Calculated properties

compound & symmetry & system & theory & elastic constant C$_{13}$ [GPa] & elastic constant C$_{33}$ [GPa] & elastic constant C$_{44}$ [GPa] & ħω_p (directional average) [eV] & Drude plasma frequency for light polarized in the basal plane [eV] & Drude plasma frequency for light polarized along c [eV] \\
\hline
ZrMoSi2 & R-3m & on the lattice of ZrTaSi2 & r2SCAN meta-GGA & 99.40 & 158.2 & 82.40 & 3.487 & 3.943 & 2.320 \\